Ag2Ga2Te3S (space group C2) | r2SCAN+rVV10 and r2SCAN (remark: signs depend on the cell's orientation) | piezoelectric stress coefficient (e14) -0.12 C/m² | piezoelectric stress coefficient (e16) -0.06 C/m² | piezoelectric stress coefficient (e21) -0.03 C/m² | piezoelectric stress coefficient (e22) 0.06 C/m² | piezoelectric stress coefficient (e23) 0.36 C/m² | piezoelectric stress coefficient (e25) 0.07 C/m²
ZnAl2SeS3 (space group P1, #1) | r2SCAN (remark: signs depend on the cell's orientation) | piezoelectric stress coefficient (e21) 0.01 C/m² | piezoelectric stress coefficient (e22) 0.00 C/m² | piezoelectric stress coefficient (e23) 0.01 C/m² | piezoelectric stress coefficient (e24) -0.01 C/m² | piezoelectric stress coefficient (e25) -0.13 C/m² | piezoelectric stress coefficient (e26) 0.00 C/m²
Cd4SeS3 (space group R3m) | r2SCAN+rVV10 and r2SCAN (remark: signs depend on the cell's orientation) | piezoelectric stress coefficient (e15) -0.17 C/m² | piezoelectric stress coefficient (e22) 0.25 C/m² | piezoelectric stress coefficient (e31) -0.17 C/m² | piezoelectric stress coefficient (e33) 0.37 C/m²
TlClO3 (space group R3m, #160) | r2SCAN (remark: signs depend on the cell's orientation) | piezoelectric stress coefficient (e15) -0.33 C/m² | piezoelectric stress coefficient (e22) -0.02 C/m² | piezoelectric stress coefficient (e31) -0.10 C/m² | piezoelectric stress coefficient (e33) -0.57 C/m²
GaPSe2S2 (space group P1, #1) | r2SCAN+rVV10 and r2SCAN (remark: signs depend on the cell's orientation) | piezoelectric stress coefficient (e21) 0.06 C/m² | piezoelectric stress coefficient (e22) 0.03 C/m² | piezoelectric stress coefficient (e23) 0.03 C/m² | piezoelectric stress coefficient (e24) -0.01 C/m² | piezoelectric stress coefficient (e25) -0.04 C/m² | piezoelectric stress coefficient (e26) -0.02 C/m²
Ag2ZnSiTe4 (space group I-4, #82) | r2SCAN+rVV10 and r2SCAN (remark: signs depend on the cell's orientation) | piezoelectric stress coefficient (e14) 0.15 C/m² | piezoelectric stress coefficient (e15) 0.00 C/m² | piezoelectric stress coefficient (e31) -0.03 C/m² | piezoelectric stress coefficient (e36) -0.03 C/m²
CuCr4VSe8 (space group F-43m, #216) | r2SCAN and HSE06 (remark: signs depend on the cell's orientation) | piezoelectric stress coefficient (e14) 0.09 C/m²
YAuTe2 (space group Cm, #8) | r2SCAN+rVV10 and r2SCAN (remark: signs depend on the cell's orientation) | piezoelectric stress coefficient (e11) 0.83 C/m² | piezoelectric stress coefficient (e12) 0.14 C/m² | piezoelectric stress coefficient (e13) 0.12 C/m² | piezoelectric stress coefficient (e15) 0.11 C/m² | piezoelectric stress coefficient (e24) -0.54 C/m² | piezoelectric stress coefficient (e26) 0.29 C/m²
(O2)SnF5 (space group C2, #5) | r2SCAN+rVV10 and HSE06 (remark: signs depend on the cell's orientation) | piezoelectric stress coefficient (e14) -0.27 C/m² | piezoelectric stress coefficient (e16) 0.01 C/m² | piezoelectric stress coefficient (e21) 0.05 C/m² | piezoelectric stress coefficient (e22) 0.26 C/m² | piezoelectric stress coefficient (e23) 0.14 C/m² | piezoelectric stress coefficient (e25) -0.05 C/m²